Calculated properties

Gd2(CN2)3 [R-3c] by r2SCAN -> energy separation to the next valence band of the same spin 0.00 eV